First-principles data

- O6 Pb1 Sr1 Ti2 (P4/mmm): PET-MAD-S 1.6 (machine-learned potential) cell volume V (Z = 1) 120.2 Å³
- AlZrCN (R3m): HSE06 cell volume V (hexagonal axes, Z = 3) 130.5 Å³, volume per atom 10.87 Å³
- Sb1 Ti5 (Cmmm): r²SCAN cell volume V (12 atoms) 213.8 Å³, volume per atom 17.82 Å³
- Cu6 In1 V1 (P4/mmm): r²SCAN (remark: not the ground state) cell volume V 105.1 Å³, number of atoms in the cell 8, volume per atom 13.14 Å³